ordered Sc0.75In0.25N in #65 by PBEsol → softest optical mode frequency at q = 0 (negative if unstable) 136.1 1/cm, lattice thermal conductivity at room temperature, averaged over x, y and z 14.65 W/m-K, mean κ_lat of the monoisotopic crystal at room temperature 14.66 W/m-K
AlLa5O13Si2 in #6 by r2SCAN → C46 -0.6 GPa
InMoO4 in #14 by r²SCAN+U → C11 242 GPa, C12 136 GPa, C13 118 GPa, C22 288 GPa, C23 119 GPa, C33 271 GPa
ordered RhAl0.625Ga0.375 in #146 by vdW-DF3-opt1 (remark: doubtful: it includes the strain energy of another functional's geometry) → energy per atom referenced to the P1-ordered phase with 58% unlike pairs -0.565 meV atom⁻¹
Hf2NbC3 in P-3m1 by r2SCAN (remark: metallic, and in good metals electrons carry most of the heat) → κe (Wiedemann–Franz, 300 K) 28 W/m-K, B/G 1.29, longitudinal acoustic velocity 6.99 km s⁻¹, transverse sound velocity 4.31 km s⁻¹, mean sound speed 4.76 km s⁻¹, Debye temperature 618 K, amorphous limit of the lattice thermal conductivity 1.7 W/m-K
P42/mnm TiO2(100) on C2/m Ga4GeO8(001) by r²SCAN+rVV10 with HSE06 band edges → Ev(TiO2) - Ev(Ga4GeO8) 0.231 eV, Ec(TiO2) - Ec(Ga4GeO8) -0.642 eV
AsCrSe3 in #62 by r²SCAN+rVV10 → minimum arsenic–selenium bond distance d_min 2.46 angstrom, minimum chromium–selenium bond distance d_min 2.49 angstrom
CrMgO4V in #74 by r²SCAN+U → magnetization M 0.1 μ_B/atom
NASICON sodium titanium phosphate by r2SCAN → K0 118 GPa
Ag2Br8CsRe in #2 by r²SCAN+rVV10 → computed band-gap energy (incl. SOC) 0.00 eV
ordered Sr0.25Ca0.75S in #123, uniaxially strained by -1.5% along [110] by r2SCAN → softest optical mode frequency at q = 0 (negative if unstable) 74.65 1/cm, average high-frequency dielectric constant 4.524, static refractive index n(0) averaged over directions 2.127
tellurium trioxide in #52 by HSE06+BSE → ground-state direct-exciton binding energy 0.564 eV, n_BSE(589 nm) 2.051
CrPd2Rh5 in #139 by r2SCAN → Curie point temperature 628 K, magnetic transition temperature from mean-field theory (MFT) 753 K, Curie-Weiss temperature θCW 753 K, magnon bandwidth 236 meV
NaPSn in #186 by r²SCAN and r²SCAN+rVV10 → maximum Pockels coefficient r_max 2.15 pm/V, maximum electro-optic figure of merit n³r 37.1 pm/V, max. EO figure of merit n³r/εr (εr parallel to the field) 3.50 pm/V
α-CoV2O6 in C2/m by r²SCAN+U → K0 60 GPa
Ga3La3Ni in #12 by r2SCAN → resistivity × MFP, worst axis 33.1 ×10⁻¹⁶ Ω m²